First-principles data

r²SCAN gives Cd₃BN₃ (P4/mmm) (remark: without LO-TO splitting) a top optical phonon of 1701 cm⁻¹. r²SCAN predicts that NbIn (P2₁/m) has an energy of formation of -0.04 eV per atom.